Calculated properties

crystal & space group & system & functional & remark & result \\
\hline
ordered In0.8Ga0.2Sn & Cmmm & - & r2SCAN meta-GGA & - & modulus of elasticity in shear 4.0 GPa; Young's modulus 11.6 GPa; transverse contraction ratio 0.46; density ρ 7.17 g cm⁻³; inverse volume compressibility 46.4 GPa; universal elastic anisotropy (AU) 9.4 \\
Mg2PN3 & Cmc2_1 & Si-for-N substitution, on the 8b lattice site at 0.14, 0.2, 0.55 & DD-RSH-CAM & further charges may be stable & trap level Et − Ev (+3/+2) 1.15 eV; trap depth Ec − Et (+3/+2) 4.87 eV; trap level Et − Ev (+2/+1) 1.86 eV; trap depth Ec − Et (+2/+1) 4.15 eV; trap level Et − Ev (+1/0) 2.03 eV; trap depth Ec − Et (+1/0) 3.99 eV \\
Y6Co13Cu5 & R-3m & double counting: fixed, bands: r2scan, kelvin: 600 & r²SCAN+DMFT at 600 K with a fixed double counting, paramagnetic & - & gap in the paramagnetic DMFT spectral function 0.0 eV; largest persistent on-site moment along one axis in the paramagnetic DMFT solution 0.47 Bohr magnetons; largest equal-time local moment ⟨m_z²⟩^(1/2) from dynamical mean-field theory (DMFT) 1.45 Bohr magnetons \\
Li2VO2F2 & Cm & - & r²SCAN+U & - & total magnetic moment per atom 0.1 μ_B/atom \\
ZnO & - & vacancy-vacancy pair (V_O–V_Zn) & r2SCAN meta-GGA & - & trap level Et − Ev (+1/0) -0.02 eV \\
GeSbSe & C2/m & sheet, 1 layer & HSE06+D3 & - & cleaving energy 0.3 J m⁻² \\
CaCuF6 & P-1 & - & HSE06 hybrid DFT & - & size of the largest magnetic moment inside any copper atomic sphere 0.57 Bohr magnetons; size of the largest magnetic moment inside any fluorine atomic sphere 0.18 Bohr magnetons \\
KIrTeO6 & Imma & - & r2SCAN meta-GGA & - & a-axis hole mass mh,a 2.4 m_e; hole effective mass along c 2.8 m_e; hole eff. mass (b direction) 4.6 m_e \\